Computed values

[DFT (r2SCAN)] Ti5Se4 [I4/m]: unit cell volume (18 atoms) = 332.3 Å³, volume per atom = 18.46 Å³
[hybrid DFT (HSE06)] SrHg2 [Cmmm] (remark: doubtful: the cell's symmetry or starting geometry may have kept it from a lower structure): cell volume V (Z = 2) = 176.2 Å³
[r2SCAN+rVV10] ScCsGeS4 [P21/m]: volume of the conventional unit cell = 361.5 Å³, number of formula units Z = 2
[DFT-LDA] Hf2CS MAX phase: unit-cell volume (8 atoms) = 113.5 Å³
[DFT (PBEsol)] BiSb6 [C2/m]: unit cell volume (14 atoms) = 408.7 Å³
[DFT-LDA] beta-cobalt monoaluminide: cell volume V = 21.82 Å³, number of formula units Z = 1
[DFT (r2SCAN)] Pd2B [Pnnm]: conventional cell volume = 76.12 Å³, number of atoms in the cell = 6
[DFT (r2SCAN)] Bi3Ni2 [R-3c]: unit cell volume (hexagonal axes, Z = 6) = 664.8 Å³
[DFT (r2SCAN)] Ga3InAs2Sb2 [Pmm2]: volume of the unit cell = 217.6 Å³, number of formula units Z = 1
[DFT (PBE)] RuTiBa2O6 [P4/mmm]: unit-cell volume = 130.8 Å³, number of atoms in the cell = 10
[SevenNet-0 (machine-learned potential)] alpha-PbO2-type tin(IV) oxide: unit cell volume (12 atoms) = 148.6 Å³, volume per atom = 12.38 Å³
[DFT-LDA] Co2PdSi3 [P4mm]: unit cell volume (Z = 2) = 141.7 Å³
[AM05] Zn2Ca2SrBaN4 [Amm2]: conventional cell volume = 368.4 Å³, number of atoms in the cell = 20
[PET-OMAD-S (machine-learned potential)] aluminium arsenide: unit-cell volume (Z = 4) = 183.2 Å³, volume per atom = 22.90 Å³
[OFR2] YCoRuGe2 [I-4m2]: volume of the conventional unit cell (10 atoms) = 164.0 Å³
[DFT (r2SCAN)] NbPd6Au2 [P42/mnm]: unit cell volume (18 atoms) = 281.5 Å³
[MACE-MPA-0 (machine-learned potential)] Zn2SeTe [Amm2]: unit cell volume = 186.2 Å³, number of formula units Z = 2
[PBE+D3(BJ)] TaBiTe4 [P-6m2]: cell volume (6 atoms) = 169.6 Å³
[r2SCAN+rVV10] PaCeBaKO6 [F-43m]: unit-cell volume (40 atoms) = 678.4 Å³
[DFT (r2SCAN)] NiCo3Mg2 [P63/mmc]: conventional cell volume = 157.1 Å³, number of formula units Z = 2
[PET-OMat-S (machine-learned potential)] Ti4AlCN4 [R3m]: unit-cell volume (hexagonal axes) = 287.8 Å³, number of formula units Z = 3
[BEEF-vdW] ScS2 [C2/m]: unit cell volume (Z = 4) = 240.1 Å³
[DFT (r2SCAN)] half-Heusler SnIrTa: unit-cell volume (12 atoms) = 237.6 Å³, volume per atom = 19.80 Å³
[EAM (force field)] Ag5Pt [P-6m2]: volume of the conventional unit cell (6 atoms) = 99.13 Å³
[DFT (PBEsol)] Ta2BP [P63/mmc]: cell volume V = 109.8 Å³, number of atoms in the cell = 8
[EAM (force field)] Au2Pt7Cu5W2 [I-42m]: volume of the conventional unit cell (32 atoms) = 458.7 Å³
[DFT-LDA] Zn2SSe [P3m1]: unit cell volume = 161.9 Å³, number of formula units Z = 2
[DFT (r2SCAN)] Cd3SeTe2 [P-3m1]: volume of the conventional unit cell = 158.9 Å³, number of atoms in the cell = 6
[DFT-LDA] HgPb3Se4 [P4/mmm]: unit cell volume (Z = 1) = 211.0 Å³, volume per atom = 26.37 Å³
[DFT (r2SCAN)] barium sulphate [F-43m]: volume of the unit cell = 387.4 Å³, number of formula units Z = 4
[DFT (PBEsol)] Au4Tl3Te3 [P-1]: volume of the conventional unit cell = 554.2 Å³, number of formula units Z = 2
[DFT (PBEsol)] Al2CuNiCo [P3m1]: unit cell volume = 64.44 Å³, number of atoms in the cell = 5